[r²SCAN+rVV10 with HSE06 band edges] B2O3(01-11) [P3_121] covered by KLaS2(10-14) [R-3m]: valence band discontinuity ΔEv (positive if higher in KLaS2) = 2.70 eV, conduction band discontinuity ΔEc (positive if higher in KLaS2) = -2.37 eV
[r²SCAN+rVV10 with HSE06 band edges] BaGeF6(11-20) [R-3m] covered by AlInAs2(100) [P-4m2] [zincblende (110)]: valence band discontinuity ΔEv (positive if higher in AlInAs2) = 5.61 eV, conduction band discontinuity ΔEc (positive if higher in AlInAs2) = -1.55 eV
[r²SCAN+rVV10 with HSE06 band edges] SrS2(112) [I4/mcm] covered by InP(110) [F-43m]: valence band discontinuity ΔEv (positive if higher in InP) = 0.148 eV, conduction band discontinuity ΔEc (positive if higher in InP) = -0.845 eV
[r²SCAN+rVV10 with HSE06 band edges] Cmc21 Si2N2O(110) on P21/c La2SiO5(010): valence band discontinuity ΔEv (positive if higher in Si2N2O) = 0.31 eV, conduction band discontinuity ΔEc (positive if higher in Si2N2O) = 0.72 eV
[r²SCAN+rVV10 with HSE06 band edges] Si(110) [Fd-3m] covered by RbAgO(110) [I4/mmm]: valence band discontinuity ΔEv (positive if higher in RbAgO) = -1.36 eV, conduction band discontinuity ΔEc (positive if higher in RbAgO) = 0.402 eV
[r²SCAN+rVV10 with HSE06 band edges] CaF2(111) [Fm-3m] covered by CaSO4(001) [Cmcm]: valence band discontinuity ΔEv (positive if higher in CaSO4) = 1.15 eV, conduction band discontinuity ΔEc (positive if higher in CaSO4) = -0.12 eV
[r²SCAN+rVV10 with HSE06 band edges] Sn2S3(001) [Pnma] covered by SnO2(110) [P4_2/mnm]: valence band discontinuity ΔEv (positive if higher in SnO2) = -2.53 eV, conduction band discontinuity ΔEc (positive if higher in SnO2) = -0.90 eV
[r²SCAN+rVV10 with HSE06 band edges] Fd-3m ZnAl2O4(110) on Fm-3m NaI(110): valence band discontinuity ΔEv (positive if higher in ZnAl2O4) = -1.23 eV, conduction band discontinuity ΔEc (positive if higher in ZnAl2O4) = 0.337 eV
[r²SCAN+rVV10 with HSE06 band edges] K3P(10-10) [P6_3/mmc] covered by AlAs(110) [F-43m]: valence band discontinuity ΔEv (positive if higher in AlAs) = -0.81 eV, conduction band discontinuity ΔEc (positive if higher in AlAs) = 0.30 eV
[r²SCAN+rVV10 with HSE06 band edges] OsSb2(110) [Pnnm] covered by ZnS(110) [F-43m]: valence band discontinuity ΔEv (positive if higher in ZnS) = -1.17 eV, conduction band discontinuity ΔEc (positive if higher in ZnS) = 1.35 eV
[r²SCAN+rVV10 with HSE06 band edges] SiO2(01-11) [P3_221] covered by RuSi(100) [P2_13], lattice match 3: valence band discontinuity ΔEv (positive if higher in RuSi) = 3.83 eV, conduction band discontinuity ΔEc (positive if higher in RuSi) = -3.34 eV
[r²SCAN+rVV10 with HSE06 band edges] Pca21 HfO2(100) on Pnma LaBO3(101): valence band discontinuity ΔEv (positive if higher in HfO2) = -0.402 eV, conduction band discontinuity ΔEc (positive if higher in HfO2) = -1.09 eV